Calculated properties

With r²SCAN+rVV10, we obtain for K2HgSnI4 in C2/m, no. 12 an energy above hull of 66 meV/atom, a cohesive energy of 2.46 eV/atom, a density of 4.75 g/cm³ and a formation energy with spin-orbit coupling of -0.956 eV/atom.